Computed values

Formula & Symmetry & Functional & Result \\
\hline
Ag$_5$F & No. 65 & r²SCAN & imaginary part of the interband dielectric function at 3 eV 5.1; imaginary part of the interband dielectric function at 5 eV 3.8 \\
Mg$_2$Ag$_3$Ga & No. 10 & r²SCAN & imaginary part of the interband dielectric function at 3 eV 8.6; imaginary part of the interband dielectric function at 5 eV 2.0 \\
ScNiRh$_2$ & No. 123 & r²SCAN & imaginary part of the interband dielectric function at 0.5 eV 45; imaginary part of the interband dielectric function at 0.75 eV 56; imaginary part of the interband dielectric function at 1 eV 63; imaginary part of the interband dielectric function at 1.25 eV 52; imaginary part of the interband dielectric function at 1.5 eV 34; imaginary part of the interband dielectric function at 2 eV 18 \\
Zr$_3$Se$_4$ & No. 176 & r2SCAN+rVV10 & imaginary part of the interband dielectric function at 3 eV 6.9; imaginary part of the interband dielectric function at 5 eV 7.2 \\
CaCuSi & I41md & r²SCAN & imaginary part of the interband dielectric function at 0.5 eV 15; imaginary part of the interband dielectric function at 0.75 eV 9.0; imaginary part of the interband dielectric function at 1 eV 9.4; imaginary part of the interband dielectric function at 1.25 eV 21; imaginary part of the interband dielectric function at 1.5 eV 21; imaginary part of the interband dielectric function at 2 eV 14 \\
Zr$_5$FeRh$_2$ & No. 55 & r²SCAN & imaginary part of the interband dielectric function at 3 eV 20; imaginary part of the interband dielectric function at 5 eV 10 \\
VFeCoSn & No. 216 & r²SCAN & imaginary part of the interband dielectric function at 0.5 eV 17; imaginary part of the interband dielectric function at 0.75 eV 27; imaginary part of the interband dielectric function at 1 eV 42; imaginary part of the interband dielectric function at 1.25 eV 42; imaginary part of the interband dielectric function at 1.5 eV 32; imaginary part of the interband dielectric function at 2 eV 23 \\
Mg$_2$Rh$_{12}$B$_7$ & No. 174 & r²SCAN & imaginary part of the interband dielectric function at 0.5 eV 80; imaginary part of the interband dielectric function at 0.75 eV 59; imaginary part of the interband dielectric function at 1 eV 48; imaginary part of the interband dielectric function at 1.25 eV 43; imaginary part of the interband dielectric function at 1.5 eV 34; imaginary part of the interband dielectric function at 2 eV 26 \\
Au6Zn2Ge & C2/m & r²SCAN & imaginary part of the interband dielectric function at 3 eV 8.0; imaginary part of the interband dielectric function at 5 eV 4.8 \\
CuAuO2 & I4122 & r²SCAN & imaginary part of the interband dielectric function at 3 eV 5.0; imaginary part of the interband dielectric function at 5 eV 5.7 \\
Fe5Ga & Cmmm & r²SCAN & imaginary part of the interband dielectric function at 3 eV 14; imaginary part of the interband dielectric function at 5 eV 6.2 \\
AgZnGaAl$_2$ & No. 11 & r²SCAN & imaginary part of the interband dielectric function at 3 eV 9.5; imaginary part of the interband dielectric function at 5 eV 2.2 \\
SrCa2Ge6 & P6/mmm & r²SCAN & imaginary part of the interband dielectric function at 0.5 eV 30; imaginary part of the interband dielectric function at 0.75 eV 58; imaginary part of the interband dielectric function at 1 eV 28; imaginary part of the interband dielectric function at 1.25 eV 16; imaginary part of the interband dielectric function at 1.5 eV 13; imaginary part of the interband dielectric function at 2 eV 22 \\
AuGa & No. 62 & r²SCAN & imaginary part of the interband dielectric function at 3 eV 11; imaginary part of the interband dielectric function at 5 eV 4.0 \\
rutile-type RuO$_2$ & - & r²SCAN & imaginary part of the interband dielectric function at 0.5 eV 17; imaginary part of the interband dielectric function at 0.75 eV 23; imaginary part of the interband dielectric function at 1 eV 19; imaginary part of the interband dielectric function at 1.25 eV 18; imaginary part of the interband dielectric function at 1.5 eV 17; imaginary part of the interband dielectric function at 2 eV 9.6 \\
antiperovskite La$_3$SnN & - & r2SCAN+rVV10 & imaginary part of the interband dielectric function at 3 eV 11; imaginary part of the interband dielectric function at 5 eV 8.2 \\
Ca$_4$CuAl$_3$ & No. 25 & r²SCAN & imaginary part of the interband dielectric function at 3 eV 4.3; imaginary part of the interband dielectric function at 5 eV 4.8 \\
Zr$_4$SiAs & No. 124 & r²SCAN & imaginary part of the interband dielectric function at 3 eV 15; imaginary part of the interband dielectric function at 5 eV 11 \\
MoRu$_6$Al$_5$ & No. 65 & r²SCAN & imaginary part of the interband dielectric function at 3 eV 21; imaginary part of the interband dielectric function at 5 eV 8.5 \\
LaScCu2Ge2 & P-3m1 & r²SCAN & imaginary part of the interband dielectric function at 3 eV 11; imaginary part of the interband dielectric function at 5 eV 9.5 \\
La$_3$Pd$_6$Ag$_2$ & No. 229 & r²SCAN & imaginary part of the interband dielectric function at 3 eV 13; imaginary part of the interband dielectric function at 5 eV 8.0 \\
Ni$_5$Cu$_4$ & No. 139 & r²SCAN & imaginary part of the interband dielectric function at 0.5 eV 75; imaginary part of the interband dielectric function at 0.75 eV 43; imaginary part of the interband dielectric function at 1 eV 34; imaginary part of the interband dielectric function at 1.25 eV 29; imaginary part of the interband dielectric function at 1.5 eV 23; imaginary part of the interband dielectric function at 2 eV 16 \\
Ca$_2$AuP & No. 38 & r²SCAN & imaginary part of the interband dielectric function at 0.5 eV 12; imaginary part of the interband dielectric function at 0.75 eV 10; imaginary part of the interband dielectric function at 1 eV 7.7; imaginary part of the interband dielectric function at 1.25 eV 4.7; imaginary part of the interband dielectric function at 1.5 eV 3.9; imaginary part of the interband dielectric function at 2 eV 8.4 \\
Mg$_3$Pd$_2$Ga$_3$ & No. 63 & r²SCAN & imaginary part of the interband dielectric function at 3 eV 9.6; imaginary part of the interband dielectric function at 5 eV 4.3 \\
Yb$_2$Cu$_2$Al & No. 71 & r²SCAN & imaginary part of the interband dielectric function at 3 eV 4.9; imaginary part of the interband dielectric function at 5 eV 5.3 \\
CaZn5 & P6/mmm & r²SCAN & imaginary part of the interband dielectric function at 0.5 eV 95; imaginary part of the interband dielectric function at 0.75 eV 38; imaginary part of the interband dielectric function at 1 eV 14; imaginary part of the interband dielectric function at 1.25 eV 13; imaginary part of the interband dielectric function at 1.5 eV 14; imaginary part of the interband dielectric function at 2 eV 27 \\
MnNiCuGa & No. 216 & r²SCAN & imaginary part of the interband dielectric function at 0.5 eV 20; imaginary part of the interband dielectric function at 0.75 eV 8.8; imaginary part of the interband dielectric function at 1 eV 9.0; imaginary part of the interband dielectric function at 1.25 eV 9.6; imaginary part of the interband dielectric function at 1.5 eV 14; imaginary part of the interband dielectric function at 2 eV 10 \\
CaLaPt2Ga2 & P-3m1 & r²SCAN & imaginary part of the interband dielectric function at 0.5 eV 66; imaginary part of the interband dielectric function at 0.75 eV 45; imaginary part of the interband dielectric function at 1 eV 30; imaginary part of the interband dielectric function at 1.25 eV 21; imaginary part of the interband dielectric function at 1.5 eV 12; imaginary part of the interband dielectric function at 2 eV 8.0 \\
PdVS$_2$ & No. 166 & r²SCAN & imaginary part of the interband dielectric function at 3 eV 8.2; imaginary part of the interband dielectric function at 5 eV 7.2 \\
Pt$_5$GeSb & No. 123 & r²SCAN & imaginary part of the interband dielectric function at 0.5 eV 28; imaginary part of the interband dielectric function at 0.75 eV 24; imaginary part of the interband dielectric function at 1 eV 25; imaginary part of the interband dielectric function at 1.25 eV 26; imaginary part of the interband dielectric function at 1.5 eV 36; imaginary part of the interband dielectric function at 2 eV 33 \\
Nb2InC & R3m & r²SCAN & imaginary part of the interband dielectric function at 3 eV 19; imaginary part of the interband dielectric function at 5 eV 15 \\
Ca$_2$PtZn$_4$Ge$_3$ & No. 115 & r²SCAN & imaginary part of the interband dielectric function at 0.5 eV 43; imaginary part of the interband dielectric function at 0.75 eV 31; imaginary part of the interband dielectric function at 1 eV 22; imaginary part of the interband dielectric function at 1.25 eV 13; imaginary part of the interband dielectric function at 1.5 eV 14; imaginary part of the interband dielectric function at 2 eV 20 \\